DFT results

When a lithium-on-mercury substitution in Cu2HgSnTe2Se2 (C2, No. 5) (defect formation energy minimized over growth conditions) is calculated with r2SCAN+rVV10 with HSE06 band edges, the defect formation enthalpy with the Fermi energy at midgap is 0.29 eV.
When Li2SrAsH (Cmcm, No. 63) is calculated with r²SCAN, the energy above the hull (EAH) is 25 meV atom⁻¹, the cohesive energy is 2.92 eV per atom and the density ρ is 3.42 g/cm3.
When Sr4GeP4 (P-43n) is calculated with r2SCAN+rVV10, the energy above the hull (EAH) is 0.0 meV atom⁻¹, the cohesive energy is 4.06 eV per atom and the density ρ is 3.74 g/cm3.
When TiNbCu2Si4 (P4mm, No. 99) is calculated with optPBE-vdW, the mean atomic volume is 14.2 Å^3/atom.
When LaNiB4 (I4/mmm) is calculated with r²SCAN, the G is 145 GPa, the modulus of elasticity is 344 GPa, the Poisson's ratio is 0.18, the density ρ is 6.10 g/cm3, the modulus of hydrostatic compression is 181 GPa and the universal anisotropy index (5G_V/GR + KV/KR − 6) is 0.10.
We ran r2SCAN+U on PrMn7O12 (R-3) and found that its Pr 5d orbital occupancy per atom is 1.2, its centroid of the occupied Pr 5d PDOS (EF = 0) is -4.73 eV, its Mn 3d orbital occupancy per atom is 4.9, its centroid of the occupied Mn 3d PDOS (EF = 0) is -4.69 eV, its O 2p orbital occupancy per atom is 5.1 and its centroid of the occupied O 2p PDOS (EF = 0) is -4.51 eV.
We ran AMSET without the carriers' screening of phonons (r2SCAN's bands fitted to HSE06's, with spin-orbit coupling) on Ag2BeGeSe4 (I-4, No. 82) and found that its Fröhlich scattering fraction for holes in the impurity-free crystal at 300 K is 92 %, its AMSET p-type PF_best/PF_worst at 300 K and the optimal doping for the best axis is 1.6, its maximum p-type power factor along the best axis at 300 K from AMSET is 5.9 μW/(cm K²), its electrical conductivity σ computed with AMSET for 10¹⁹ cm⁻³ hole doping at 300 K is 57 S/cm and its μp from AMSET at 300 K and 10¹⁹ holes/cm³ is 36 cm²/Vs.
We ran r2SCAN+U on Fe3TeO8 (P2) (at 600 K) and found that its frequency below which phonons contribute 50% of κL in 100 nm grains is 99 1/cm and its frequency below which phonons contribute 90% of κL in 100 nm grains is 266 1/cm.
We ran r²SCAN on the (010) surface of GdTaO4 (P2/c) (against: SiC) and found that its surface IE (semilocal DFT) is 7.76 eV and its surface electron affinity (semilocal DFT) is 3.26 eV.
We ran HSE06 on V9Cu (Cmmm, No. 65) and found that its theoretical energy gap is 0.00 eV.
When FeCoSi (P-62m, No. 189) is calculated with r²SCAN, the net magnetization is 1.03 μB per atom.
When TlScVCl6 (P-31c) is calculated with r2SCAN+U+rVV10, the average electron effective mass is 5.90 mₑ.
We ran r2SCAN+U+rVV10 on YCrBr6 (C2, No. 5) and found that its Y 4d orbital occupancy per atom is 1.7, its Cr 3d orbital occupancy per atom is 4.5, its chromium 3d band centre (filled states only, valence band top at zero) is -2.12 eV, its Br 4p orbital occupancy per atom is 5.3 and its bromine 4p band centre (filled states only, valence band top at zero) is -1.64 eV.
When Na3AlAs2 (Ibam, No. 72) is calculated with r²SCAN, the elastic stiffness C44 is 13.7 GPa, the elastic stiffness C55 is 20.9 GPa and the elastic stiffness C66 is 22.1 GPa.
We ran r²SCAN on Ga5P3Se3 (Pmm2, No. 25) (remark: signs depend on the cell's orientation) and found that its second harmonic generation (SHG) coefficient d31 is -43.9 pm/V, its second harmonic generation (SHG) coefficient d32 is 43.3 pm/V and its second harmonic generation (SHG) coefficient d33 is -9.95 pm/V.
When La3Pd3Ge (Imm2, No. 44) is calculated with r²SCAN, the ωp is 2.8 eV, the rms Fermi velocity √⟨v_F²⟩ is 0.38 ×10⁶ m/s, the total DOS at the Fermi level (both spins) is 0.50 per eV per atom, the electron-phonon coupling strength is 0.48, the λtr is 0.46 and the energy below which phonons contribute 50% of the transport coupling constant λtr is 8.2 meV.
We ran HSE06+D3(BJ) on a neutral S vacancy (site 1 of 4) in W2Mo3S4Se6 (Cm) (30-atom cell, from the pure elements) (remark: doubtful: it includes the strain energy of another functional's geometry) and found that its defect formation enthalpy ΔHf is 3.87 eV.
We ran r²SCAN on a (110)-oriented TiFe4Sn surface (F-43m, No. 216) (a half-occupied layer of Fe termination above TiFe2Sn) and found that its site-projected magnetic moment of the outermost Fe atoms is 2.94 Bohr magnetons and its site-projected magnetic moment of the outermost Ti atoms is 1.23 Bohr magnetons.
When ordered Sn0.5Ge0.5S2 (Pc, No. 7) is calculated with LDA (remark: doubtful: it includes the strain energy of another functional's geometry), the enthalpy of mixing ΔH_mix from the Pna21 end members SnS2 and GeS2 is -5.065 meV atom⁻¹.
We ran r²SCAN on BiTa3(PO4)6 (R3, No. 146) and found that its energy above the hull (EAH) is 0.0 meV atom⁻¹, its cohesive energy is 5.94 eV per atom, its density ρ is 4.43 g/cm3 and its energy of formation including the spin-orbit interaction is -2.554 eV per atom.
When a gadolinium-on-palladium substitution in Pd(NO3)2 (P21/c, No. 14) is calculated with DD-RSH-CAM (remark: 4f levels left out), the (+/0) donor level above the valence band is 3.28 eV, the (+/0) donor level below the conduction band is 2.72 eV, the (0/-) acceptor level above the valence band is 4.64 eV and the (0/-) acceptor level below the conduction band is 1.36 eV.
When TiV2Re3 (P4/mmm, No. 123) is calculated with r²SCAN, the bulk resistivity times mean free path along the axis where the product is largest is 10.7 ×10⁻¹⁶ Ω m².
When EuCuP2O7 (P-1, No. 2) is calculated with r²SCAN, the formation energy from the elements is -2.45 eV per atom.
When L12 TiIr3 ((111) in-plane biaxial strain of -2%) is calculated with PBEsol, the minimum optical phonon frequency ω_min at the Γ point (imaginary modes negative) is 136.4 1/cm.